First-principles data

Within r²SCAN, YNi4Ga2 in P4_2/mnm, no. 136 is found to have a cell volume V (14 atoms) of 195.4 Å³ and a volume per atom of 13.96 Å³. ZrS2 in P42/nmc was studied in WC, where its cell volume V equals 120.4 Å³, its number of formula units Z equals 2 and its volume per atom equals 20.07 Å³. Within PET-OMat-S (machine-learned potential), TiAuAl in Cmcm, no. 63 is found to have a cell volume V (12 atoms) of 197.6 Å³. Within r²SCAN, CoNi6Al in P4/mmm, no. 123 is found to have a cell volume V of 86.40 Å³, a number of formula units Z of 1 and a volume per atom of 10.80 Å³. Within PBE, LaFe2Si2 in I4/mmm, no. 139 is found to have a cell volume V of 163.2 Å³, a number of atoms in the cell of 10 and a volume per atom of 16.32 Å³. Ca2HgCdS4 in I-42m, no. 121 was studied in HSE06, where its cell volume V equals 453.3 Å³ and its number of formula units Z equals 2. Within PBEsol, ErPt2Si2 in I4/mmm, no. 139 is found to have a cell volume V of 167.5 Å³ and a number of atoms in the cell of 10. MnBrF2 in P4/mmm, no. 123 was studied in r²SCAN+U, where its cell volume V (4 atoms) equals 77.48 Å³.